Calculated properties

Compound; Symmetry; Functional; Result
ZrGa3; I4/mmm; GGA-PBE; "volume of the unit cell 140.7 Å³; number of atoms in the cell 8"
Ni2BeSi2; P-3m1; GGA-PBEsol; volume of the unit cell (5 atoms) 55.90 Å³